Calculated properties

- C15H12N2O3 (space group P21): r2SCAN+rVV10 Pugh's ratio B/G 2.14, longitudinal elastic wave velocity (vl) 3.56 km/s, transverse wave speed cT 1.91 km/s, average speed of sound 2.13 km/s, Debye temperature TD 296 K, minimum lattice thermal conductivity 0.89 W/(m K)
- Pd₁₄NiMg (space group Amm2, orthorhombic): r2SCAN ΔEf -0.10 eV/atom
- amorphous (In₂O₃)₀.₈₀₂(HfO₂)₀.₁₉₈: r2SCAN+rVV10 (remark: a learned potential made the glass) optical dielectric constant 4.41, ε_static 16.6
- Fe₀.₅Al₀.₅Pt₃ (space group Pm3̄m, cubic), substitutionally disordered alloy: r2SCAN average magnitude of the local Fe spin moment (atomic spheres) 3.62 μ_B, average magnitude of the local Pt spin moment (atomic spheres) 0.06 μ_B
- Lu₂O₄ (space group C2/m, monoclinic), H in an interstitial position: r2SCAN with HSE06 band edges E(+/−) - E_VBM 2.28 eV, E_CBM - E(+/−) 3.64 eV
- MoGeO₂ (space group R3̄m, rhombohedral), -3% axial strain in the [112̄0] direction: HSE12s lowest zone-centre optic mode frequency (negative when imaginary) 84.11 1/cm
- In₃Zr₂Hf₃ (space group Pmmm, orthorhombic): r2SCAN ε2^inter(0.5 eV) 61, ε2^inter(0.75 eV) 54, ε2^inter(1 eV) 49, ε2^inter(1.25 eV) 31, ε2^inter(1.5 eV) 23, ε2^inter(2 eV) 18
- HfMnF₆ (space group P1̄, triclinic): PBEsol (remark: doubtful) average electron effective mass 2.09 m₀
- Gd₃Si₆N₁₁ (space group P4bm, tetragonal): r2SCAN μ_0M_s 0.34 T
- Fe₉O₁₀ (space group P1̄, triclinic): r2SCAN+U C45 -0.6 GPa, C46 -4.0 GPa, C56 -2.7 GPa
- MgIr2Si (space group Cmcm): r2SCAN mean Mg Bader volume 5.0 Å3, mean Ir Bader volume 21.5 Å3, mean Si Bader volume 9.1 Å3
- Sr2Au2Al (space group C2/c): r2SCAN DOS at the Fermi level 0.60 per eV per atom
- crystalline W₃Zr on top of a-Al₂O₃: r2SCAN (remark: a learned potential made the glass) vacuum work function of the separated metal slab 4.274 eV, unrelaxed W_sep 3.415 J/m^2
- Bi₅Ba₈As (space group I4̄, tetragonal): r2SCAN+rVV10 per-atom electron population of the occupied Ba(5p) states 6.0, centroid of the occupied Ba 5p PDOS (EF = 0) -13.31 eV, per-atom electron population of the occupied Bi(6s) states 1.8, centroid of the occupied Bi 6s PDOS (EF = 0) -9.41 eV, per-atom electron population of the occupied Bi(6p) states 4.7, centroid of the occupied Bi 6p PDOS (EF = 0) -0.83 eV
- ZrBaO₃ (space group R3̄c, rhombohedral), Zr self-interstitial: r2SCAN with HSE06 band edges E(4+/3+) - E_VBM 3.57 eV, E_CBM - E(4+/3+) 1.14 eV, E(3+/+) - E_VBM 3.98 eV, E_CBM - E(3+/+) 0.72 eV, E(+/0) - E_VBM 4.12 eV
- TaAlBr₈ (space group Cmcm, orthorhombic): r2SCAN+rVV10 ΔEf -1.12 eV/atom